crystal & space group & theory & unit-cell volume (96 atoms) [Å³] & volume per atom [Å³] \\
\hline
Hg6Zn5CdSe4Te8 & Fmm2 & PET-MAD-S 1.6 (machine-learned potential) & 2907 & 30.28 \\